Calculated properties

[r2SCAN] Sr2CdO3 (space group Immm, No. 71), on the lattice of Ca2CdO3: lowest zone-center optical phonon frequency (negative if imaginary) = 124.8 cm-1, direction-averaged optical dielectric constant = 4.074, long-wavelength refractive index n_∞ averaged over polarisation directions = 2.018
[PBEsol] CdAl4P4Te (space group R3m, No. 160): lowest zone-center optical phonon frequency (negative if imaginary) = 27.89 cm-1
[PBEsol] Al2Ga3P4Sb (space group R3m): lowest zone-center optical phonon frequency (negative if imaginary) = 43.17 cm-1
[r2SCAN] Ru8Ga (space group I4/mmm), on the lattice of Cu8Ga: lowest zone-center optical phonon frequency (negative if imaginary) = 188.4 cm-1
[SOGGA] In4NSbPAs (space group Cm, No. 8): lowest zone-center optical phonon frequency (negative if imaginary) = 34.43 cm-1
[WC] CdZn4SSe4 (space group I-4m2, No. 119): lowest zone-center optical phonon frequency (negative if imaginary) = 30.15 cm-1
[PBEsol+D3(BJ)] MgHg2Te3 (space group Imm2, No. 44): lowest zone-center optical phonon frequency (negative if imaginary) = 19.49 cm-1
[HSE06] L10 AuCu, +1% uniaxial strain along [110]: lowest zone-center optical phonon frequency (negative if imaginary) = 132.0 cm-1
[r2SCAN] Cs2TlCl3 (space group Immm, No. 71), -1.5% biaxial strain in the (001) plane: lowest zone-center optical phonon frequency (negative if imaginary) = -39.65 cm-1
[PBEsol] Ti4ZnInN2 (space group P-6m2, No. 187): lowest zone-center optical phonon frequency (negative if imaginary) = 78.65 cm-1, phonon-limited basal-plane resistivity at 300 K = 59.14 uOhm cm, phonon-limited electrical resistivity ρ_c at 300 K = 121.0 uOhm cm, electron-phonon interaction constant lambda = 0.578, electronic mean free path at T = 300 K = 4.389 nm
[MACE-MPA-0 (machine-learned potential)] Ta6IrRh (space group Pm-3, No. 200): lowest zone-center optical phonon frequency (negative if imaginary) = 82.77 cm-1
[MACE-MPA-0 (machine-learned potential)] CoCuTi2 (space group Imm2), on the lattice of CoCuAl2 (remark: doubtful: it relaxed to a cell whose proportions differ from the given one's by over 8%): lowest zone-center optical phonon frequency (negative if imaginary) = 97.03 cm-1